Computed values

Formula & Space group & Case & Theory & Remark & Average electron effective mass [m_0] \\
\hline
cubic Rb2PdH6 & Fm-3m, no. 225 & +0.5% biaxial strain parallel to (001) & LDA+SOC & doubtful & 0.68 \\
orthorhombic TlU3O9 & Cmmm, no. 65 & - & r²SCAN+U & - & 24.00 \\
Ga2Al2P3Sb & P3m1 & - & HSE06 hybrid DFT & - & 0.17 \\
hexagonal ordered TlAgSe0.5Te0.5 & P-6m2, no. 187 & - & HSE06 hybrid DFT & - & 0.06 \\
monoclinic LaGaSe2 & C2, no. 5 & - & r²SCAN+rVV10 & - & 0.35 \\
rhombohedral NaGaSe2 & R-3m, no. 166 & - & WC & - & 0.32 \\
monoclinic Al2Si2O7 & C2/m, no. 12 & - & r2SCAN meta-GGA & - & 0.42 \\
B2Al2NAs2P & P1 & - & MS1 & - & 0.28 \\
monoclinic C4H6BCrF5N2 & C2/c, no. 15 & - & r²SCAN+rVV10 & - & 5.10 \\
monoclinic Sr2GeSb2 & P21/c, no. 14 & - & r²SCAN+rVV10 & - & 0.43 \\
hexagonal La2O3 & - & - & HSE06 hybrid DFT & - & 1.02 \\
LiCdScF6 & P-31c & - & r2SCAN meta-GGA & - & 0.73 \\
orthorhombic AgBTeSe & I212121, no. 24 & - & r²SCAN+rVV10 & - & 0.23 \\
monoclinic ordered CsCuCdSe1.5S0.5 & Cm, no. 8 & uniaxial strain ε = +1.5% along [100] & HSE06 hybrid DFT & - & 0.29 \\
Nb3SIBr6 & P3m1 & - & r²SCAN+rVV10 & - & 3.40 \\
monoclinic MnPdO4 & C2/m, no. 12 & - & r2SCAN meta-GGA & not the ground state; doubtful & 0.96 \\
Zr2OS3 & C2/m & - & r2SCAN meta-GGA & - & 2.10 \\
trigonal YO & P-3m1, no. 164 & - & r²SCAN+rVV10 & - & 0.68 \\
monoclinic ordered MgPbSTe0.5Se0.5 & Pm, no. 6 & - & r2SCAN meta-GGA & - & 0.53 \\
BaSrAsI & R3m & - & r²SCAN+rVV10 & - & 0.44 \\
monoclinic K2Sc2ZrTe6 & C2/m, no. 12 & - & r²SCAN+rVV10 & - & 0.68 \\
K2AsOF5 & I4mm & - & DFT (PBEsol) & - & 0.85 \\
orthorhombic Rb3CuGe4 & Pmmn, no. 59 & - & r2SCAN meta-GGA & - & 0.53 \\
monoclinic MnInCl3 & C2/m, no. 12 & - & r²SCAN+U+rVV10 & - & 0.99 \\
monoclinic KCaCdBr5 & C2/c, no. 15 & - & r²SCAN+rVV10 & - & 0.44 \\
perovskite MgGeO3 & Pnma & - & SG4 & - & 0.38 \\
C6H10CuN8O6 & P-1 & - & r²SCAN+rVV10 & - & 32.00 \\
rhombohedral Sr3AgBiO6 & R-3c, no. 167 & - & r2SCAN meta-GGA & - & 0.45 \\
monoclinic K2Ag2NpSe4 & C2/m, no. 12 & - & r²SCAN+rVV10 & - & 6.80 \\
K2TaBiO6 & Fm-3m & - & r2SCAN meta-GGA & - & 0.27 \\
rhombohedral NaYTe2 & R-3m, no. 166 & - & r²SCAN+rVV10 & - & 0.47 \\
trigonal BaAlGeH & P3m1, no. 156 & uniaxial strain ε = +0.5% along [0001] & TASK & - & 0.46 \\